We ran the RPA on formation and cohesion (on r2SCAN's orbitals) on ZrNiIr [P63/mmc] and found that its RPA cohesive energy is 6.52 eV/atom.
When rhombohedral Cd2AgLi6 [#166] is calculated with the RPA on formation and cohesion (on r2SCAN's orbitals), the RPA cohesive energy is 1.63 eV/atom and the ΔE_f^RPA is -0.14 eV/atom.